Computed values

Task: estimate the r2SCAN meta-GGA result for a neutral yttrium-site vacancy in YSn$_2$ (space group Cmcm) (Y-rich limit).
Answer: formation energy before relaxation 3.79 eV

Task: estimate the r²SCAN+rVV10 result for a neutral cadmium-site vacancy in CdZn$_4$Te$_4$S (space group Imm2) (Cd-rich limit).
Answer: formation energy before relaxation 3.14 eV

Task: estimate the r2SCAN meta-GGA result for a neutral copper-site vacancy in CuP$_2$O$_6$ (copper(II) metaphosphate) (space group C2/c) (Wyckoff position 4e at (0, 0.55, 0.25), Cu-rich limit).
Answer: formation energy before relaxation 5.79 eV and change in total magnetic moment 0.9 Bohr magnetons

Task: estimate the r2SCAN meta-GGA result for a neutral aluminum-site vacancy in ordered Ga$_{0.75}$Al$_{0.25}$N (space group Cm) (Al-rich limit).
Answer: formation energy before relaxation 10.19 eV and change in total magnetic moment 3 Bohr magnetons